First-principles data

Holes in Cu2SnS3 (Cc) was studied in r2SCAN + SOC (remark: The undoped crystal's own electrons and holes change the coefficient by 10 μV/K or more up to 10¹⁹ per cm³ at 300 K, up to 10²⁰ at 600 K and up to 10²⁰ at 900 K, and the second set's often at heavier doping and lower temperature too. Those values, of which some even have their sign reversed, hang on the gap, and on giving electrons and holes the same relaxation time. r2SCAN usually makes a gap too narrow. HSE06 gives these bands a gap of 0.57 eV), where its maximum S²σ/τ at room temperature for abs(S) ≥ 100 μV/K equals 11 ×10¹⁰ W/(m K² s). Within HSE06 + SOC, electron carriers in AgP3S6 (P2/c) is found to have a highest power factor normalised by the relaxation time at room temperature of 11 ×10¹⁰ W/(m K² s), a highest power factor normalised by the relaxation time at 600 K of 24 ×10¹⁰ W/(m K² s) and a highest power factor normalised by the relaxation time at 900 K of 32 ×10¹⁰ W/(m K² s). Electron carriers in ordered Hg0.5Cd0.5S (Pmn21) was studied in HSE06 + SOC, where its highest power factor normalised by the relaxation time at room temperature equals 1.4 ×10¹⁰ W/(m K² s), its highest power factor normalised by the relaxation time at 600 K equals 3.8 ×10¹⁰ W/(m K² s) and its highest power factor normalised by the relaxation time at 900 K equals 6.8 ×10¹⁰ W/(m K² s). Electron carriers in SnTaF7 (P21/m) was studied in HSE06 + SOC, where its highest power factor normalised by the relaxation time at room temperature equals 6.2 ×10¹⁰ W/(m K² s), its highest power factor normalised by the relaxation time at 600 K equals 11 ×10¹⁰ W/(m K² s) and its highest power factor normalised by the relaxation time at 900 K equals 11 ×10¹⁰ W/(m K² s). Holes in BaZrTeO6 (P-31c) was studied in HSE06 + SOC, where its highest power factor normalised by the relaxation time at room temperature equals 11 ×10¹⁰ W/(m K² s), its highest power factor normalised by the relaxation time at 600 K equals 12 ×10¹⁰ W/(m K² s) and its highest power factor normalised by the relaxation time at 900 K equals 12 ×10¹⁰ W/(m K² s). Electron carriers in TbH2Br (R-3m) was studied in r2SCAN + SOC, where its highest power factor normalised by the relaxation time at room temperature equals 28 ×10¹⁰ W/(m K² s), its highest power factor normalised by the relaxation time at 600 K equals 61 ×10¹⁰ W/(m K² s) and its highest power factor normalised by the relaxation time at 900 K equals 83 ×10¹⁰ W/(m K² s). Electron carriers in BaBi4O6Br2 (I4/mmm) was studied in r2SCAN + SOC (remark: The undoped crystal's own electrons and holes change the coefficient by 10 μV/K or more up to 10²⁰ per cm³ at 300 K, up to 10²⁰ at 600 K and up to 10²⁰ at 900 K, and the second set's often at heavier doping and lower temperature too. Those values hang on the overlap, and on giving electrons and holes the same relaxation time. r2SCAN can close a real gap), where its highest power factor normalised by the relaxation time at room temperature equals 0.59 ×10¹⁰ W/(m K² s), its highest power factor normalised by the relaxation time at 600 K equals 1.9 ×10¹⁰ W/(m K² s) and its highest power factor normalised by the relaxation time at 900 K equals 4.6 ×10¹⁰ W/(m K² s). Within HSE06 + SOC, electron carriers in C40 chromium disilicide is found to have a highest power factor normalised by the relaxation time at room temperature of 13 ×10¹⁰ W/(m K² s), a highest power factor normalised by the relaxation time at 600 K of 32 ×10¹⁰ W/(m K² s) and a highest power factor normalised by the relaxation time at 900 K of 47 ×10¹⁰ W/(m K² s). Within HSE06 + SOC, electrons in Al2SiO5 (Pnnm) is found to have a highest power factor normalised by the relaxation time at room temperature of 2.8 ×10¹⁰ W/(m K² s), a highest power factor normalised by the relaxation time at 600 K of 7.8 ×10¹⁰ W/(m K² s) and a highest power factor normalised by the relaxation time at 900 K of 14 ×10¹⁰ W/(m K² s). Hole carriers in LuBiO3 (Pnma) was studied in r2SCAN + SOC, where its highest power factor normalised by the relaxation time at room temperature equals 6.4 ×10¹⁰ W/(m K² s), its highest power factor normalised by the relaxation time at 600 K equals 18 ×10¹⁰ W/(m K² s) and its highest power factor normalised by the relaxation time at 900 K equals 25 ×10¹⁰ W/(m K² s). Within HSE06 + SOC, hole carriers in barium hexafluorohafnate (Cmme) is found to have a highest power factor normalised by the relaxation time at room temperature of 12 ×10¹⁰ W/(m K² s), a highest power factor normalised by the relaxation time at 600 K of 20 ×10¹⁰ W/(m K² s) and a highest power factor normalised by the relaxation time at 900 K of 21 ×10¹⁰ W/(m K² s). Electron carriers in BiSb3S6 (P21/m) was studied in r2SCAN + SOC (remark: The undoped crystal's own electrons and holes change the coefficient by 10 μV/K or more up to 10¹⁸ per cm³ at 900 K, and the second set's often at heavier doping and lower temperature too. Those values hang on the gap, and on giving electrons and holes the same relaxation time. r2SCAN usually makes a gap too narrow. HSE06 gives these bands a gap of 1.24 eV), where its highest power factor normalised by the relaxation time at room temperature equals 4.1 ×10¹⁰ W/(m K² s), its highest power factor normalised by the relaxation time at 600 K equals 8.7 ×10¹⁰ W/(m K² s) and its highest power factor normalised by the relaxation time at 900 K equals 13 ×10¹⁰ W/(m K² s).